First-principles data

DFT (r2SCAN) gives TcFe3Si8 (P4/mmm) a B_0 of 172 GPa.